{"compound": "ordered inverse spinel TiZn2O4", "system": "O on the Zn site (O_{Zn})", "method": "r2SCAN, against HSE06's band edges", "donor level below the CBM [eV]": 2.91, "deepest defect level measured from the nearest band edge [eV]": 1.25}
{"compound": "ScZr2Ni2", "space_group": "P4/mbm", "method": "vdW-DF3-opt2", "D(E) averaged from about 0.2 eV below to about 0.2 eV above E_F [states/eV per atom]": 1.002}